Calculated properties

formula	symmetry	method	abs(ΔEf(RPA) − ΔEf(DFT)) [eV per atom]
tetragonal PdMg8	I4/mmm	derived from r2SCAN and from the RPA on formation and cohesion (on r2SCAN's orbitals)	0.015